Calculated properties

We ran rVV10 on C14H10Br4FeS9 (P-1) (at 2 GPa) and found that its net magnetization is 0.13 Bohr magnetons per atom. When a neutral Ti vacancy defect in TiMgO<sub>3</sub> (P-1, triclinic) (30-atom host supercell) is calculated with mTASK, the total magnetic moment per cell is 4 μ_B and the highest spin moment of any atom is 1.228 μ_B. We ran r2SCAN+rVV10 on Ba<sub>6</sub>TeSe<sub>3</sub>S<sub>2</sub> (C2/m, monoclinic) and found that its pressure coefficient of the band gap dE_g/dP is -57.7 meV/GPa, its calculated band-gap deformation potential dE_g/d ln V is 2.33 eV, its calculated volume deformation potential of the minimum direct band gap is 2.35 eV and its modulus of hydrostatic compression is 40.3 GPa. We ran r2SCAN+rVV10 on C7H18N2O6 (P21) and found that its pressure coefficient of the band gap dE_g/dP is -49.5 meV/GPa, its calculated band-gap deformation potential dE_g/d ln V is 0.90 eV, its calculated volume deformation potential of the minimum direct band gap is 0.68 eV and its modulus of hydrostatic compression is 18.1 GPa. When Pu<sub>2</sub>Na<sub>2</sub>KO<sub>7</sub> (Cmcm, orthorhombic) is calculated with r2SCAN shifted to the HSE06 gap, the calculated absorption edge offset above E<sub>g</sub> is 0.11 eV, the photon energy at which the direct absorption coefficient reaches 10 μm⁻¹ is 2.49 eV, the direct optical absorption coefficient α at λ = 589 nm is 0.00 per μm and the ideal solar cell efficiency for a 0.5 μm thick absorber with direct absorption only is 16.0 %. We ran r²SCAN on UHf3C4 (R-3m) and found that its elongation of the Wulff shape is 1.01, its flatness of the Wulff construction is 1, its weighted surface energy of the Wulff shape is 1.67 J/m^2, its formation energy ΔE<sub>f</sub> for a 5 nm crystallite is -0.664 eV per atom and its equilibrium crystal shape (ECS) sphericity Ψ is 0.81. When WCa<sub>3</sub>O<sub>6</sub> (C2/m, monoclinic) is calculated with r²SCAN, the B/G is 2.25, the longitudinal sound velocity v<sub>L</sub> is 6.38 km/s, the shear wave velocity is 3.37 km/s, the v<sub>m</sub> is 3.77 km/s, the θ<sub>D</sub> is 476 K and the glass limit of κ<sub>lat</sub> is 1.3 W/m·K. We ran HSE06 on AlRu<sub>2</sub>Si (Fm-3m, cubic) (+1% [110] uniaxial strain) and found that its average DOS within approximately ±0.2 eV of the Fermi level is 0.216 states/eV per atom, its average Fermi velocity is 10.44 10⁵ m/s, its strain-induced change in total energy is 1.098 meV per atom and its σ<sub>uniaxial</sub> (tensile > 0) is 3.068 GPa. When C10H10Cl2HgN6O2 (P-1) is calculated with r2SCAN+D3(BJ)-ATM (remark: doubtful), the CBM effective mass is 6.28 m_0. When Sr2Au4Ga3Sb (P-4m2) is calculated with r²SCAN, the orbital-resolved DOS at E<sub>F</sub> for Sr 4d (eV⁻¹ per Sr atom) is 0.45, the orbital-resolved DOS at E<sub>F</sub> for Au 5d (eV⁻¹ per Au atom) is 0.11, the orbital-resolved DOS at E<sub>F</sub> for Ga 4s (eV⁻¹ per Ga atom) is 0.098, the orbital-resolved DOS at E<sub>F</sub> for Ga 4p (eV⁻¹ per Ga atom) is 0.56, the orbital-resolved DOS at E<sub>F</sub> for Sb 5s (eV⁻¹ per Sb atom) is 0.092 and the orbital-resolved DOS at E<sub>F</sub> for Sb 5p (eV⁻¹ per Sb atom) is 0.39. We ran sX-LDA on SbH<sub>3</sub> (Ama2, orthorhombic) (remark: doubtful: it relaxed to a cell whose proportions differ from the given one's by over 8%) and found that its calculated E<sub>gap</sub> is 2.56 eV. We ran r²SCAN on an Au atom occupying a Zr lattice site in reidite (ZrSiO<sub>4</sub>) (1/8 substitution) and found that its total magnetic moment per cell is 1 μ_B and its highest spin moment of any atom is 0.405 μ_B. When Sc<sub>2</sub>O<sub>2</sub>S (Fddd, orthorhombic) is calculated with r2SCAN shifted to the HSE06 gap, the refractive index n<sub>a</sub> at 589 nm is 2.39, the refractive index at 589 nm for light polarized along b is 2.46 and the c-axis refractive index at 589 nm is 2.53. When RbAuTe (Pmma) is calculated with r2SCAN+SOC (remark: The undoped crystal's own electrons and holes change the coefficient by 10 μV/K or more up to 10¹⁸ per cm³ at 900 K, and the second set's often at heavier doping and lower temperature too. Those values hang on the gap, and on giving electrons and holes the same relaxation time. r2SCAN usually makes a gap too narrow. HSE06 gives these bands a gap of 1.40 eV), the undoped conductivity σ along lattice vector a divided by scattering time τ at 600 K is 0.00045 ×10¹⁸ per Ω m s, the undoped conductivity σ along lattice vector a divided by scattering time τ at 900 K is 0.026 ×10¹⁸ per Ω m s, the undoped conductivity σ along lattice vector b divided by scattering time τ at 600 K is 8.1e-05 ×10¹⁸ per Ω m s, the undoped conductivity σ along lattice vector b divided by scattering time τ at 900 K is 0.0045 ×10¹⁸ per Ω m s, the σ<sub>c</sub>/τ (undoped, 600 K) is 9.1e-05 ×10¹⁸ per Ω m s and the σ<sub>c</sub>/τ (undoped, 900 K) is 0.0056 ×10¹⁸ per Ω m s. When a cubic SiGe (110)/tetragonal AlInP<sub>2</sub> (112) [zincblende (110)] junction, coincidence cell 2 is calculated with r2SCAN+rVV10 with dielectric-dependent hybrid r2SCAN band edges (remark: not checked against measurements), the valence band offset E<sub>v</sub>(SiGe) − E<sub>v</sub>(AlInP<sub>2</sub>) is 1.03 eV and the conduction band offset E<sub>c</sub>(SiGe) − E<sub>c</sub>(AlInP<sub>2</sub>) is -0.32 eV. When the cubic CsPbBr<sub>3</sub> (110)/cubic ZnCr<sub>2</sub>O<sub>4</sub> (110) interface, coincidence cell 2 is calculated with r2SCAN+rVV10, the separation work is 0.789 J/m^2, the minimum atom–atom distance between film and substrate is 2.30 Å and the interface dipole barrier is -0.0653 eV.